Calculated properties

| Formula | Space group | Theory | Formation energy per atom [eV atom⁻¹] |
|---|---|---|---|
| CoMoCl6 | C2 | r²SCAN+U | -1.1 |
| magnesium manganese fluoride (MgMnF6) | Fm-3m, #225 | DFT-PBE | -2.8 |
| barium hafnium vanadium oxide (BaHfV2O8) | I-4, #82 | DFT (r2SCAN) | -2.9 |
| Rb2PbGeCl6 | Pc | DFT (r2SCAN) | -1.6 |
| intermetallic Fe3Sn | Pm-3m, #221 | DFT (r2SCAN) | 0.1 |
| magnesium cobalt germanide (MgCoGe) | Pnma, #62 | DFT (r2SCAN) | -0.2 |
| intermetallic Nb2Ru | P-3m1, #164 | DFT (r2SCAN) | -0.1 |
| ordered PbTe0.5Se0.5 | R-3m, #166 | DFT (LDA) | -0.4 |